First-principles data

[r2SCAN] TiB [Pnma, No. 62]: density = 4.60 g/cm³, energy above competing phases = -19 meV/atom, cohesive energy = 6.33 eV/atom, states at Fermi level = 0.45 per eV per atom; vs observed: density 4.57 g/cm³, cohesive energy 279 kcal/mol (298 K)
[r2SCAN] ThPtGe [F-43m, No. 216]: density = 11.43 g/cm³, energy above competing phases = 122 meV/atom, cohesive energy = 6.25 eV/atom
[r2SCAN+rVV10] non-crystalline Se0.63Sb0.32S0.05 (remark: a learned potential made the glass): density = 5.06 g/cm³
[r2SCAN+rVV10] InAsO4 [Cmcm, No. 63], spin polarization neglected: density = 5.46 g/cm³, cohesive energy = 4.49 eV/atom
[r2SCAN] CuAu2NbTeSe3 [Cm, No. 8]: density = 7.10 g/cm³, energy above competing phases = 56 meV/atom, cohesive energy = 3.81 eV/atom
[r2SCAN] Hf5Sn3 [P63/mcm, No. 193]: density = 11.87 g/cm³, energy above competing phases = -24 meV/atom, cohesive energy = 5.63 eV/atom, states at Fermi level = 0.45 per eV per atom
[r2SCAN] MgB2C2 [Pbcn, No. 60]: density = 2.45 g/cm³, energy above competing phases = 23 meV/atom, cohesive energy = 6.07 eV/atom
[r2SCAN] TiWN2 [Pnma, No. 62]: density = 10.79 g/cm³, cohesive energy = 6.58 eV/atom, states at Fermi level = 0.36 per eV per atom
[r2SCAN] Ba3V2O8 [R-3m, No. 166]: density = 5.16 g/cm³, energy above competing phases = -141 meV/atom, cohesive energy = 6.08 eV/atom; vs observed: density 5.14 g/cm³
[r2SCAN+rVV10] non-crystalline Bi0.61Ta0.39Ox (remark: a learned potential made the glass): density = 8.278 g/cm³, Young's modulus = 61.203 GPa, mean coordination of the cations = 5.621, mean bond length = 2.177 Å, formation energy = -2.151 eV/atom
[r2SCAN] Pt5ZnGe [P4/mmm, No. 123]: density = 16.91 g/cm³, energy above competing phases = 16 meV/atom, cohesive energy = 5.20 eV/atom, states at Fermi level = 0.61 per eV per atom
[r2SCAN+rVV10] Sn3SiO5 [Pnma]: density = 5.11 g/cm³, energy above competing phases = 81 meV/atom, cohesive energy = 5.19 eV/atom
[r2SCAN] Ba3O2Br [P21/m, No. 11]: density = 4.27 g/cm³, energy above competing phases = 36 meV/atom, cohesive energy = 4.67 eV/atom, states at Fermi level = 0.21 per eV per atom
[r2SCAN+rVV10] Al2S3 [R3m, No. 160]: density = 2.56 g/cm³, cohesive energy = 4.58 eV/atom; vs observed: Al2S3 (P61): cohesive energy 4.59 eV per atom (heats of formation); Al2S3 (wurtzite): density 2550 kg/m³, or 2.55 g/cm³
[r2SCAN+rVV10] Ti2Ni4P3 [P21/m, No. 11]: density = 6.56 g/cm³, energy above competing phases = 17 meV/atom, cohesive energy = 5.39 eV/atom, states at Fermi level = 0.56 per eV per atom
[r2SCAN+rVV10] BeAl2SiN4 [I-4, No. 82]: density = 3.27 g/cm³, energy above competing phases = 39 meV/atom, cohesive energy = 5.95 eV/atom
[r2SCAN+rVV10] Cu2MgTe2 [R-3m], no spin: density = 6.23 g/cm³, cohesive energy = 3.41 eV/atom
[r2SCAN] Ti5Al3C [P63/mcm, No. 193]: density = 4.01 g/cm³, energy above competing phases = 79 meV/atom, cohesive energy = 5.13 eV/atom, states at Fermi level = 0.55 per eV per atom
[r2SCAN+rVV10] non-crystalline Nb0.57Ti0.43Ox (remark: a learned potential made the glass): density = 4.17 g/cm³
[r2SCAN] Cd2Sn3O8 [C2/m, No. 12]: density = 6.67 g/cm³, energy above competing phases = 41 meV/atom, cohesive energy = 4.32 eV/atom
[r2SCAN+rVV10] ScIn3Se6 [P-31m]: density = 5.10 g/cm³, energy above competing phases = 27 meV/atom, cohesive energy = 3.81 eV/atom
[r2SCAN] SnNb2O6 [C2/c]: density = 5.67 g/cm³, energy above competing phases = -29 meV/atom, cohesive energy = 6.27 eV/atom
[r2SCAN+rVV10] UIrAl [P-62m, No. 189]: density = 13.50 g/cm³, energy above competing phases = -53 meV/atom, cohesive energy = 6.53 eV/atom, states at Fermi level = 0.57 per eV per atom
[r2SCAN+rVV10] non-crystalline Ta0.52Al0.48Ox (remark: a learned potential made the glass): density = 6.095 g/cm³, Young's modulus = 119.930 GPa, mean coordination of the cations = 5.221, mean bond length = 1.906 Å, formation energy = -3.094 eV/atom